Ta2C [I4/mcm] by HSE06 => calculated bandgap 0.00 eV; vs experiment: Ta2C (hexagonal L'3 type, P63/mmc): band gap 0 eV (a metal, no gap)
Bi₂Se₂S [R3̄m, no. 166], (0001) slab, Se-terminated, with Bi beneath by r2SCAN+rVV10 => cleavage energy 18.9 meV/Å^2, direction-averaged surface stress (tensile positive) 0.1 N/m
ScRhIrSi2 [I-4m2] by r2SCAN => bare Drude plasma energy 4.49 eV, smallest principal Drude plasma energy ħω_p 3.91 eV, lowest plasmon energy 18.49 eV, absorptance averaged over the solar spectrum in the opaque limit 45 %, daylight transmission at 10 nm thickness 27 %, width of the hyperbolic frequency range 0.00 eV
Ti₈Cu₆LaO₂₄ [Pmmm, no. 47] by r2SCAN (remark: the magnetic order is undecided) => magnetic moment per atom 0.03 μB/atom
Al₄Zn₃CuY₂ [P4̄m2, no. 115] by r2SCAN => real part ε1 of the complex permittivity for 633 nm light 3.1, ε″(633 nm) 21
CrTlFr₂F₆ [Fm3̄m, no. 225] by r2SCAN+U => average partial charge on francium by Bader partitioning 0.93 e, average partial charge on thallium by Bader partitioning 0.88 e, average partial charge on chromium by Bader partitioning 2.04 e, average partial charge on fluorine by Bader partitioning -0.80 e
Ba2LaBiO6 [C2/m], N on O's site, site 8j at 0.04 0.26 0.31, in the growth that favours it most by r2SCAN with HSE06 band edges => formation energy E_f of the defect with charge +1 for a Fermi level at the top of the valence band 2.67 eV, formation energy E_f of the defect with charge 0 for a Fermi level at the top of the valence band 4.32 eV, formation energy E_f of the defect with charge -1 for a Fermi level at the top of the valence band 6.37 eV
cubic HoTe(100) deposited on rhombohedral Ge₄As₂Te₇(0001) by r2SCAN+rVV10 with HSE06 band edges (remark: this method failed a lab check: a barrier's change between two metals on one substrate; 4f levels left out) => p-type barrier height 0.31 eV
IrMn₅ [P6̄2m, no. 189], (101̄0) slab, 7.6 Å thick film by LDA => DOS near EF (about ±0.2 eV) 1.343 states/eV per atom
Ga₂ZnTe₃Se [P1, no. 1], hole carriers by HSE06 + SOC => (PF/τ)_max (300 K, abs(S) ≥ 100 μV/K) 4.1 ×10¹⁰ W/(m K² s), (PF/τ)_max (600 K, abs(S) ≥ 100 μV/K) 20 ×10¹⁰ W/(m K² s)
V₂Sr₂BaO₈ [R3̄m, no. 166] by r2SCAN => shear modulus μ 39.7 GPa, elastic modulus 103 GPa, Poisson ratio 0.30, calculated density 4.77 g cm⁻³, B 84.7 GPa, universal anisotropy factor AU 0.31
ordered Ba₀.₅Ca₂.₅Mg₂ [P4/mmm, no. 123] by r2SCAN => elastic tensor component C11 30.4 GPa, elastic tensor component C12 16.0 GPa, elastic tensor component C13 15.5 GPa, elastic tensor component C33 35.2 GPa, elastic tensor component C44 17.9 GPa, elastic tensor component C66 20.7 GPa
amorphous Zr72Ta21Lu7 oxide by r2SCAN+rVV10 (remark: a learned potential made the glass) => mass density (ρ) 6.33 g cm⁻³
WSr₃O₆ [R3̄, no. 148], Srᵢ center, in the growth limit that most favours this defect by r2SCAN with HSE06 band edges (remark: further charges may be stable) => formation energy E_f of the defect with charge +2 for a Fermi level at the top of the valence band -3.97 eV
rhombohedral YOF [R3̄m, no. 166], Feᵢ center by DD-RSH-CAM (remark: further charges may be stable) => transition level (2+/4+) above Ev 2.07 eV, transition level (2+/4+) below Ec 6.46 eV, double donor level (1+/2+) above Ev 5.14 eV, double donor level (1+/2+) below Ec 3.40 eV, donor level (0/1+) above Ev 7.51 eV, donor level (0/1+) below Ec 1.03 eV
Mn₂UGe₂ [I4/mmm, no. 139] by r2SCAN => electric field gradient Vzz at Mn -1.07 ×10²¹ V/m², quadrupole asymmetry parameter for manganese 0.11, magnitude of CQ(Mn) 8.57 MHz, highest Mn NQR frequency 2.56 MHz, electric field gradient Vzz at Ge 9.78 ×10²¹ V/m², quadrupole asymmetry parameter for germanium 0.06
C₁₂H₈CdN₈S₂ [P1̄, no. 2] by r2SCAN+rVV10 => conduction-band mass along the layers 4.4 m0, electron effective mass mn* (density of states) 5.8 m0, effective density of states at the conduction band edge at 300 K 3.5e+20 cm^-3, CB1–CB2 separation 0.37 eV, mh* 2.2 m0, hole mass mh along the layers 1.7 m0
SiP₂O₇ [P2₁/c, no. 14], negative charge carriers (e⁻) by r2SCAN + SOC => thermoelectric power at 300 K and a carrier density of 1e+18 cm⁻³ -405 μV K⁻¹, thermoelectric power at 300 K and a carrier density of 1e+19 cm⁻³ -214 μV K⁻¹, thermoelectric power at 300 K and a carrier density of 1e+20 cm⁻³ -69 μV K⁻¹
In₂Pd₅La [Immm, no. 71] by r2SCAN => average interband ε₂ between 800 and 2500 nm 26
Ba5CrN5 [C2/m], neutral Cr vacancy, Cr-rich by r2SCAN+rVV10 => unrelaxed formation energy E_f 12.47 eV
Mn₂KCs₂Cl₇ [I4/mmm, no. 139] by r2SCAN+U+rVV10 => electron effective mass mn* (density of states) 4.7 m0, effective density of states at the conduction band edge at 300 K 2.6e+20 cm^-3, separation between the lowest conduction band and the next one of the same spin 0.00 eV, mh* 7.2 m0, effective hole mass for density of states calculations 8.5 m0, Nv at 300 K 6.2e+20 cm^-3
ordered SnS₀.₅Se₀.₅, 2D slab, under an in-plane biaxial strain of +1.5% by PET-MAD-S 1.6 (machine-learned potential) (remark: doubtful: it relaxed to a cell whose proportions differ from the given one's by over 8%) => strain energy 2.490 meV/atom, average in-plane stress (tensile positive) 0.553 N/m
CaKCl₃ [Cmcm, no. 63], Bi_{Ca} center, substituted fraction x = 1/6 by SOGGA11 => total spin magnetic moment of the cell 0.999 μ_B, highest spin moment of any atom 0.405 μ_B
ZnAuAgSr [R3m, no. 160] by r2SCAN => imaginary part of the dielectric constant due to interband transitions at 0.5 eV 67, imaginary part of the dielectric constant due to interband transitions at 0.75 eV 50, imaginary part of the dielectric constant due to interband transitions at 1 eV 26, imaginary part of the dielectric constant due to interband transitions at 1.25 eV 18, imaginary part of the dielectric constant due to interband transitions at 1.5 eV 11, imaginary part of the dielectric constant due to interband transitions at 2 eV 6.1
AuRhLaGe₂ [P4/nmm, no. 129] by r2SCAN => Drude plasma energy ħΩ_p 4.75 eV, rms Fermi velocity ⟨v_F²⟩^(1/2) 6.19 ×10⁵ m/s, electrical resistivity times electron MFP 13.9 ×10⁻¹⁶ Ω m², minimum unscreened plasma frequency 3.79 eV, largest principal plasma frequency 5.17 eV, ρ0λ along the best axis 12.0 ×10⁻¹⁶ Ω m²
Sb₂Te₃/HfNBr van der Waals heterostructure by r2SCAN+rVV10 with HSE06 band edges (remark: this method failed a lab check: barrier for holes) => hole barrier from the bottom layer into the top layer -1.84 eV
ZnAgF₃ [R3̄c, no. 167], negative charge carriers (e⁻) by r2SCAN + SOC => thermoelectric power at 900 K and a carrier density of 1e+18 cm⁻³ -528 μV K⁻¹, thermoelectric power at 900 K and a carrier density of 1e+19 cm⁻³ -332 μV K⁻¹, thermoelectric power at 900 K and a carrier density of 1e+20 cm⁻³ -151 μV K⁻¹
Sr4Bi2S [Cmce] by r2SCAN + SOC (remark: The undoped crystal's own electrons and holes change the coefficient by 10 μV/K or more up to 10¹⁸ per cm³ at 900 K, and the second set's often at heavier doping and lower temperature too. Those values hang on the gap, and on giving electrons and holes the same relaxation time. r2SCAN usually makes a gap too narrow. HSE06 gives these bands a gap of 0.62 eV) => S_undoped(600 K) -355 μV K⁻¹, S_undoped(900 K) -260 μV K⁻¹
MnNiRuZn [P4mm] by r2SCAN => spontaneous magnetization 0.80 T, electron spin polarisation at εF 58 %
CaVF5 [P21/c] by r2SCAN+U => shear modulus μ 29.2 GPa, elastic modulus 74.8 GPa, Poisson ratio 0.28, calculated density 3.12 g cm⁻³, B 54.7 GPa, universal anisotropy factor AU 2.7
Zn(HSeO3)2 [P21/c] by r2SCAN => electric field gradient Vzz at Zn 4.22 ×10²¹ V/m², quadrupole asymmetry parameter for zinc 0.46, magnitude of CQ(Zn) 12.4 MHz, highest Zn NQR frequency 3.59 MHz, electric field gradient Vzz at H 2.57 ×10²¹ V/m², quadrupole asymmetry parameter for hydrogen 0.15
Hf₂ZnSrN₄ [Cmcm, no. 63] by r2SCAN => average partial charge on strontium by Bader partitioning 1.49 e, average partial charge on zinc by Bader partitioning 0.95 e, average partial charge on hafnium by Bader partitioning 2.39 e, average partial charge on nitrogen by Bader partitioning -1.81 e